| compound | symmetry | case | method | softest optical mode frequency at q = 0 (negative if unstable) [cm⁻¹] |
|---|---|---|---|---|
| C54 TiSi2 | Fddd | -3.6% biaxial strain in the (001) plane | r²SCAN | 203.8 |